Simulation summary

Cs4Zn3CrO8 (P-4, #81) | r2SCAN meta-GGA | net moment 0.00 μB/formula unit